Calculated properties

compound, space group, system, measured, functional, remark, result
trigonal ScAl2F9, "P-3m1, trigonal", -, -, r²SCAN, -, electronic permittivity 1.96; ionic permittivity 3.52; refractive index 1.40; birefringence 0.005; reflectance below the gap 0.028; electronic polarisability 9.06 Å³ per formula unit
hexagonal PuAlSiH, "P-6m2, hexagonal", -, -, r²SCAN, -, states at the Fermi level per eV per atom of its element (Pu 6d) 0.046; states at the Fermi level per eV per atom of its element (Pu 5f) 0.20; states at the Fermi level per eV per atom of its element (Al 3p) 0.019; states at the Fermi level per eV per atom of its element (Si 3p) 0.011; states at the Fermi level per eV per atom of its element (H 1s) 0.002
monoclinic PtAu2, "C2/m, monoclinic", "ε_[100] = -1.2%, uniaxial", -, GGA-PBEsol, -, volume 16.3 Å³/atom
actinium oxide (0001) on SrMg2Bi2(0001), -, -, -, r2SCAN+rVV10, -, work of separation 1.10 J/m²; shortest distance across 2.00 Å; interface dipole -1.28 eV
AcRuSiH, P4/nmm, -, -, r²SCAN, -, states at Fermi level with spin-orbit coupling 0.28 per eV per atom
melt-quenched amorphous Ti0.62Nb0.23Sc0.1Zr0.05O2.06, -, -, -, r2SCAN+rVV10, a learned potential made the glass, harmonic heat capacity (500 K) 0.723 J/(g K); harmonic heat capacity (600 K) 0.750 J/(g K)
monoclinic NiPd2F8, "C2/m, monoclinic", -, -, r2SCAN+U, -, energy above hull 76 meV/atom; density 5.22 g/cm³
CuMgVO4, Cmcm, electrons, -, HSE06 + spin-orbit coupling, "The electrons are so heavy that they may hop rather than move in bands, which the calculation assumes", highest power factor over relaxation time (300 K) 12 ×10¹⁰ W/(m K² s); highest power factor over relaxation time (600 K) 21 ×10¹⁰ W/(m K² s); highest power factor over relaxation time (900 K) 24 ×10¹⁰ W/(m K² s)
germanium(111)–ZrPt3 interface, -, -, -, r2SCAN with HSE06 band edges, this method failed its lab check, electron barrier 0.72 eV; hole barrier -0.06 eV
rhombohedral Mg2RhZn3, "R-3m, rhombohedral", -, -, r²SCAN, -, states at the Fermi level 0.38 per eV per atom
SnHfSe3, P21/m, "sheet, 2 layers", -, optB88-vdW, -, cleavage energy 0.30 J/m2
ScOF, Pnma, -, -, B1WC, -, theoretical smallest direct gap 6.812 eV
ThPaSi2O8, I-4m2, -, -, r²SCAN, -, energy above hull 8 meV/atom; cohesive energy 7.22 eV/atom; density 6.75 g/cm³; formation energy with spin-orbit coupling -3.519 eV/atom
Sr2Rh5InB2, P4/mbm, -, -, r²SCAN, -, mean Bader charge (Sr) 1.27 e; mean Bader charge (Rh) -0.54 e; mean Bader charge (In) 0.30 e; mean Bader charge (B) -0.08 e
corundum-type thulium sesquisulfide, -, -, Tm2S3 (phase not stated): density = 6.27 g/cm³ (pycnometry), r²SCAN, 4f levels left out, energy above hull 14 meV/atom; density 5.98 g/cm³
calcium sulfide (100) on barium orthovanadate (01-12), -, -, -, r2SCAN+rVV10, -, work of separation 0.656 J/m²; shortest distance across 2.38 Å; interface dipole 1.03 eV
"melt-quenched amorphous O-Al-Hf (25 at.% Al and 12.5 at.% Hf, balance O)", -, "Ir at the Al position, mean of the individual site values", -, r²SCAN, the same calculation in HSE06 failed its lab check; a learned potential made the glass, transition level above valence band (+2/+1) 0.69 eV; transition level above valence band (+1/0) 1.46 eV; transition level above valence band (0/-1) 2.54 eV; transition level above valence band (-1/-2) 2.95 eV; transition level above valence band (0/-2) 2.74 eV
aluminum arsenide (110)/thallium hexachloroplatinate (110), -, -, -, r2SCAN+rVV10 with HSE06 band edges, -, valence offset (film less substrate) 1.46 eV; conduction offset (film less substrate) 0.884 eV
tetragonal Hg4SeSPo2, "I-4, tetragonal", -, -, HSE, -, volume 32.8 Å³/atom
BaHfSi3O9, P-6c2, -, -, r²SCAN, -, shear modulus 54 GPa; Young's modulus 139 GPa
orthorhombic Al4SnO7, "Pmn21, orthorhombic", Sb at the Sn position, -, r2SCAN with HSE06 band edges, further charges may be stable, unpaired electrons (charge +1) 0.00; unpaired electrons (charge 0) 1; unpaired electrons (charge -1) 0.00
BaZnTi2O6, C2/c, -, -, HSE, -, theoretical least direct gap 4.90 eV; theoretical band gap with spin-orbit coupling 4.88 eV
tetragonal Y2Sc, "I4/mmm, tetragonal", -, -, r²SCAN, -, permittivity at 633 nm (ε1) -0.41; permittivity at 633 nm (ε2) 14
orthorhombic Tl3GaAlSb5, "Imm2, orthorhombic", (010) plane strained biaxially by +0.8%, -, PET-OMat-S (machine-learned potential), -, volume 35.6 Å³/atom
tetragonal Rb2CaMgSb2, "P-4m2, tetragonal", -, -, PET-OMat-S (machine-learned potential), without LO-TO splitting, highest zone-center phonon frequency 211 cm-1
monoclinic dicesium uranyl tetrachloride (Cs2UO2Cl4), "C2/m, monoclinic", -, -, r2SCAN+rVV10 and r2SCAN, -, hole Frohlich coupling 13.4; mean longitudinal polar phonon 20 meV
"gallium phosphide/AlGaP (Al content 62.5%) heterojunction, coherently strained to (001)-oriented GaP", -, -, -, HSE06 + spin-orbit coupling, -, electron barrier from the first layer into the second -0.376 eV; hole barrier from the first layer into the second 0.363 eV; theoretical first layer's gap 2.218 eV; theoretical second layer's gap 2.206 eV
orthorhombic KPdPu2S4, "Cmcm, orthorhombic", -, -, r²SCAN, -, "sizes of spin moments (with spin-orbit coupling, Pd) 0.18 μB; sizes of spin moments (with spin-orbit coupling, Pu) 4.38 μB; sizes of spin moments (with spin-orbit coupling, S) 0.09 μB; net spin moment (with spin-orbit coupling) 8.97 μB per formula unit"
SiF4, I-43m, -, -, HSE06+BSE, -, binding energy of the lowest direct exciton 3.755 eV; energy of the lowest bright exciton 8.062 eV; refractive index at 589 nm with excitons 1.351
Cs2WCl2F4, C2/m, -, -, r2SCAN+U+rVV10, -, hole mass (along b) 6.4 m_e
monoclinic Sb2CNH3F14, "P21/m, monoclinic", -, -, HSE, -, theoretical least direct gap 7.26 eV; theoretical band gap with spin-orbit coupling 7.23 eV; theoretical least direct gap with spin-orbit coupling 7.26 eV
Au3In3S3Te2Se, Cm, -, -, vdW-DF3-opt2, -, density of states within about 0.4 eV of the Fermi level 0.316 states/eV per atom